{"formula": "zinc-blende GaN", "sg": "F-43m", "xc": "GGA-PBEsol", "unit cell volume (Z = 4) [Å³]": 90.92}
{"formula": "Mg₃Zn₁₁O₁₄", "sg": "No. 8", "xc": "r²SCAN+rVV10", "unit cell volume [Å³]": 655.8, "number of atoms in the cell": 56}
{"formula": "MgSn₅S₆", "sg": "No. 12", "xc": "r²SCAN", "unit cell volume [Å³]": 574.2, "number of atoms in the cell": 24}
{"formula": "Li₃InSe₂Cl₂", "sg": "No. 115", "xc": "r²SCAN+rVV10", "unit-cell volume (8 atoms) [Å³]": 183.3}
{"formula": "CuNiMn₄O₈", "sg": "No. 216", "xc": "GGA-PBEsol", "unit cell volume (Z = 4) [Å³]": 535.7}
{"formula": "hexagonal LaBr₃", "sg": "No. 176", "xc": "r²SCAN", "cell volume V [Å³]": 254.3, "number of atoms in the cell": 8}
{"formula": "YbAgGe", "sg": "No. 189", "xc": "DFT-LDA", "unit cell volume [Å³]": 171.0, "number of atoms in the cell": 9}
{"formula": "NiOsAs₄", "sg": "No. 10", "xc": "r²SCAN", "unit cell volume [Å³]": 100.2, "number of atoms in the cell": 6}
{"formula": "BiSbSeTe₂", "sg": "No. 10", "xc": "rev-vdW-DF2", "unit cell volume [Å³]": 318.8, "number of formula units Z": 2, "volume per atom [Å³]": 31.88}
{"formula": "KMnBO₃", "sg": "No. 194", "xc": "PBE+U", "unit-cell volume [Å³]": 147.7, "number of atoms in the cell": 12}
{"formula": "SrMgCdSn2", "sg": "F222", "xc": "GGA-PBEsol", "unit cell volume [Å³]": 547.6, "number of atoms in the cell": 20}
{"formula": "Al₄NP₂Sb", "sg": "No. 6", "xc": "r²SCAN", "volume of the conventional unit cell (8 atoms) [Å³]": 154.0}
{"formula": "EuPtAl", "sg": "Pnma", "xc": "r²SCAN", "unit cell volume (Z = 4) [Å³]": 250.7}
{"formula": "SrMgGa2", "sg": "R3m", "xc": "GGA-PBEsol", "conventional cell volume (hexagonal axes, 12 atoms) [Å³]": 305.0}
{"formula": "Gd₂O₃", "sg": "No. 194", "xc": "GGA-PBEsol", "cell volume [Å³]": 156.5, "number of formula units Z": 2, "volume per atom [Å³]": 15.65}
{"formula": "Sc₃Au₂Al₄", "sg": "No. 12", "xc": "MACE-MPA-0 (machine-learned potential)", "cell volume V [Å³]": 331.9, "number of atoms in the cell": 18, "volume per atom [Å³]": 18.44}